Computed values

According to HSE06 with spin–orbit coupling, electrons in the conduction band of Na2SeO4 (No. 70) has an absolute Seebeck coefficient S(T = 300 K) at doping level N = 1e+18 cm⁻³ of -407 uV/K, an absolute Seebeck coefficient S(T = 300 K) at doping level N = 1e+19 cm⁻³ of -216 uV/K and an absolute Seebeck coefficient S(T = 300 K) at doping level N = 1e+20 cm⁻³ of -70 uV/K.
At the r2SCAN+U shifted to the HSE06 gap level, MnSc2SnO6 (No. 146) shows a n⊥c (λ = 589 nm) of 2.06 and a RI at 589 nm (along c) of 2.01.
At the HSE06 level, RbV(HPO3)2 (No. 36) shows a theoretical energy band gap of 2.95 eV.
At the r2SCAN+SOC level, neutral molybdenum on the rhodium site (MoRh) in HfZrMoRh (No. 99) (32-atom cell, from the pure elements) (remark: doubtful: it includes the strain energy of another functional's geometry) shows an energy of formation of 2.13 eV.
According to r2SCAN, Rb3GdV2O8 (No. 164) has a TCW of -1.5 K.
At the r2SCAN+rVV10 level, ZrTa2Te6 (No. 12) shows a dNN(Ta–Te) of 2.78 Å and a dNN(Zr–Te) of 2.87 Å.
According to HSE06 with spin–orbit coupling, electrons in the conduction band of La2GeI2 (No. 166) has an absolute Seebeck coefficient S(T = 600 K) at doping level N = 1e+18 cm⁻³ of -537 uV/K, an absolute Seebeck coefficient S(T = 600 K) at doping level N = 1e+19 cm⁻³ of -437 uV/K, an absolute Seebeck coefficient S(T = 600 K) at doping level N = 1e+20 cm⁻³ of -240 uV/K and an absolute Seebeck coefficient S(T = 600 K) at doping level N = 1e+21 cm⁻³ of -63 uV/K.
According to G0W0 from r2SCAN, Pd3Se4 (Fd-3m) has a G0W0 electron inelastic scattering length at 5 eV of 2.3 nm, a G0W0 hole lifetime at 2 eV of 5.0 fs and a G0W0 hole inelastic mean free path at 2 eV of 1.16 nm.
According to r2SCAN+rVV10 shifted to the HSE06 gap, TlCeSiS4 (No. 2) has a n∞ of 2.19, an ε_inf of 4.81, an index of refraction n for 589 nm light of 2.25, a birefringence Δn at long wavelengths of 0.036, a 589 nm birefringence of 0.037 and an Abbe's number of 29.
According to r2SCAN with spin–orbit coupling, rocksalt YSb (remark: The undoped crystal's own electrons and holes change the coefficient by 10 μV/K or more up to 10²¹ per cm³ at 300 K, up to 10²¹ at 600 K and up to 10²¹ at 900 K, and the second set's often at heavier doping and lower temperature too. Those values, of which some even have their sign reversed, hang on the overlap, and on giving electrons and holes the same relaxation time. r2SCAN can close a real gap. HSE06 gives these bands no gap) has a carrier concentration n = p in the undoped material at room temperature of 4.3e+20 per cm³, a carrier concentration n = p in the undoped material at 600 K of 4.4e+20 per cm³ and a carrier concentration n = p in the undoped material at 900 K of 4.7e+20 per cm³.
At the r2SCAN+rVV10 level, the Fm-3m Au(111)/R-3m Sb(0001) interface, lattice match 2 shows a work of separation of 1.06 J/m^2, a closest atomic contact across the interface of 2.67 Å and a work function difference (Au minus Sb) of 1.08 eV.
According to r2SCAN, Mn3FeSi4 (R3) has a maximum on-site magnetic moment of 2.11 μB, a saturation magnetization of 0.91 T, a Fermi-level spin polarization magnitude of 53 % and an energy of the lowest non-ferromagnetic order relative to the ferromagnetic state of 55 meV per magnetic atom.
At the PBEsol+DMFT level, Fe3Co4Si (I4/mmm) shows a largest local d moment surviving at long times in the paramagnet of 2.395 μB and a largest equal-time local magnetic moment of any d shell of 2.667 μB.
According to r2SCAN shifted to the HSE06 gap with spin–orbit coupling, CdAt2 (No. 166) has a theoretical offset of the absorption onset above the band gap of 0.26 eV, a direct-transition absorption onset at α = 10 × 10⁴ cm⁻¹ of 2.68 eV, a linear absorption coefficient (direct transitions, 589 nm) of 4.9 per μm and a limiting efficiency of a 0.5-micrometre-thick solar cell based on the direct absorption spectrum of 24.2 %.
At the r2SCAN+rVV10 level, Rb2HfI2Cl4 (I4/mmm) shows an occupied Cl 3p band center relative to the valence band maximum of -2.29 eV.
According to r2SCAN, the (100) facet of MgCu2-type HfMo2 (terminated by half a layer of Mo over Hf) has an outward relaxation of surface Mo atoms relative to the slab center of -0.20 Å.
According to r2SCAN+rVV10, the R-3m RbNdS2(10-14)/Fm-3m Rb2S(111) interface has a work of separation of 0.38 J/m^2, a closest atomic contact across the interface of 3.06 Å and an interface dipole of 1.68 eV.
According to r2SCAN, Sc5HfGa3 (No. 193) has a Hf local moment of 0.50 μB and a Ga local moment of -0.05 μB.
At the r2SCAN shifted to the HSE06 gap level, Rb4LiCu3F12 (No. 139) shows a n⊥c (λ = 589 nm) of 1.44 and a RI at 589 nm (along c) of 1.82.
According to r2SCAN+U, CaLaFeMoO6 (No. 7) has an unsigned quadrupole coupling constant (QCC) of Mo of 5.15 MHz and a highest pure quadrupole resonance frequency of molybdenum of 1.54 MHz.
At the Boltzmann equation in the hybrid HSE06 level, LiMgCr(PO4)2 (No. 8) (temperature: 300) shows a HSE06-BTE average phonon linewidth normalized by frequency at room temperature of 2.32 % and a fractional contribution of the wave-like channel to κph at room temperature (BTE, HSE06 force constants) of 5.61 %.
According to r2SCAN shifted to the HSE06 gap, Zr2Ru3Bi2 (No. 160) has a n⊥c (λ = 589 nm) of 4.29 and a RI at 589 nm (along c) of 3.97.
According to HSE06 with spin–orbit coupling, WGe2 (No. 62) has an undoped thermopower at 600 K with ∇T along c of -12 uV/K and an undoped thermopower at 900 K with ∇T along c of -24 uV/K.
According to r2SCAN+rVV10 shifted to the HSE06 gap, RbTlInCl3 (No. 12) has a theoretical offset of the absorption onset above the band gap of 0.31 eV, a direct-transition absorption onset at α = 10 × 10⁴ cm⁻¹ of 2.79 eV, a linear absorption coefficient (direct transitions, 589 nm) of 0.00 per μm and a limiting efficiency of a 0.5-micrometre-thick solar cell based on the direct absorption spectrum of 13.1 %.
At the r2SCAN level, TiAgAl2 (No. 99) shows a lattice constant a of 2.975 Å and a unit cell dimension c of 7.349 Å.
According to r2SCAN, Ag5Au6Ga (No. 65) has a dNN(Au–Ga) of 2.85 Å, a dNN(Ag–Au) of 2.86 Å and a closest Ag–Ag contact distance of 2.89 Å.
At the r2SCAN+rVV10 level, TiGeSe3 (P-1) shows an electron effective mass parallel to the layers of 1.7 m0, a me* (DOS) of 5.5 m0, an effective density of states at the conduction band edge at room temperature of 3.3e+20 per cm³, a gap to the next-higher conduction band in the same spin channel of 0.01 eV, a hole mass of 1.1 m0 and an in-plane hole effective mass of 0.82 m0.
According to HSE06, Si 2p3/2 in pyrochlore Sc2Si2O7 has an EB referred to the valence-band maximum (VBM) of 98.92 eV.
At the r2SCAN+U level, Ni2O(SO4) (No. 12) (at 300 K) shows a phononic part of the thermal conductivity of 1.8 W/m·K, a lattice thermal conductivity without isotope scattering of 1.8 W/m·K, a lattice thermal conductivity κL for 100 nm grains of 1.5 W/m·K, a lattice thermal diffusivity αL of 0.78 mm²/s and a volumetric heat capacity at constant volume of 2.33 MJ/(m³ K).
According to r2SCAN, TaW3Ni2 (No. 65) has a θD from the mean sound velocity of 342.6 K.
At the PET-OMat-S (machine-learned potential) level, CdZn2Se3 (No. 156) (at 1.5 GPa) shows a lowest zone-centre optic mode frequency (negative when imaginary) of 36.14 cm^-1.
According to r2SCAN+U, SrVF5 (No. 15) has a me* (DOS) of 21 m0, an effective density of states at the conduction band edge at room temperature of 2.4e+21 per cm³, a gap to the next-higher conduction band in the same spin channel of 1.19 eV, a m*_DOS,h of 40 m0, a hole effective density of states (Nv) at room temperature of 6.4e+21 per cm³ and an energy separation to the next valence band of the same spin of 0.29 eV.